Simulation summary

AcBN2 (P-1) by G0W0 with the Bethe-Salpeter equation (from r2SCAN) => energy of the lowest-lying direct excitonic state at the G₀W₀+BSE level 3.23 eV